With GGA-PBEsol, we obtain for LaLuAl2O6 [P-3m1, No. 164] a unit-cell volume (10 atoms) of 123.6 Å³ and a volume per atom of 12.36 Å³.